DFT-r2SCAN predicts that Cu5AgNb2Ti2 (P4mm) has a magnetic moment of 0.1 μB per atom.
DFT (LDA) predicts that MoTeS4 (P2/m) ((100)-plane biaxial strain: +2%) has a magnetic moment of 0.2 μB per atom.
DFT-PBEsol predicts that MnCa2S3 (P-3m1) (keeping the Ca2MgS3 lattice) has a magnetic moment of 0.8 μB per atom.
r2SCAN+U gives Mn2Am2O7 (Fd-3m) a magnetic moment of 1.6 μB per atom.
DFT-r2SCAN predicts that Fe2In (P-3m1) (on the lattice of Fe2Al) has a magnetic moment of 1.6 μB per atom.
DFT-r2SCAN predicts that GaNi14Cr (P4/mmm) has a magnetic moment of 0.3 μB per atom.
DFT-r2SCAN gives VTi5N4 (Pmmm) a magnetic moment of 0.0 μB per atom.
r2SCAN+U+rVV10 gives VNa3K3Cl8 (R-3m) a magnetic moment of 0.2 μB per atom.
r2SCAN+D4 gives Co3Lu (R-3m) a magnetic moment of 1.1 μB per atom.
r2SCAN+rVV10 gives Bi15Po2O16Cl15 (P4mm) a magnetic moment of 0.0 μB per atom.
r2SCANh predicts that CaAl2O4 (P21/c) has a magnetic moment of 0.0 μB per atom.
r2SCAN+SOC gives tetragonal perovskite RuSrO3 (I4/mcm) (uniaxial strain ∥ [001]: -2%) a magnetic moment of 0.4 μB per atom. Experiment gives unstrained RuSrO3 (GdFeO3-type orthorhombic perovskite, Pnma) a saturation moment per atom of 0.32 μB (approximate).
r2SCAN+rVV10 predicts that Mn2EuO8 (P-3m1) has a magnetic moment of 0.6 μB per atom.
r2SCAN+rVV10 predicts that Cu2NaRb3Cl8 (C2/m) has a magnetic moment of 0.0 μB per atom.
DFT-PBEsol predicts that MnBaCs2Br6 (P-3m1) (keeping the Cs2SrMnBr6 lattice) has a magnetic moment of 0.5 μB per atom.
OFR2 predicts that Zr7N8 (P-1) has a magnetic moment of 0.0 μB per atom.
r2SCAN+U gives Cd2CoO4 (P21/c) a magnetic moment of 0.0 μB per atom.
DFT-r2SCAN gives Cu3Pt12Co (P4/mmm) a magnetic moment of 0.0 μB per atom.
DFT-r2SCAN gives TlCu2La2 (P4/mbm) a magnetic moment of 0.0 μB per atom.
r2SCAN+rVV10 predicts that defect chalcopyrite Ga2MgSe4 has a magnetic moment of 0.0 μB per atom.
r2SCAN+U predicts that Fe10OF19 (P1) has a magnetic moment of 0.0 μB per atom.
DFT-r2SCAN predicts that OsSr2RbO5 (Immm) has a magnetic moment of 0.0 μB per atom.
DFT-r2SCAN gives BeRuNb (Pmma) a magnetic moment of 0.0 μB per atom.
r2SCAN+rVV10 gives HfAuBiTe4 (Pmn2_1) a magnetic moment of 0.0 μB per atom.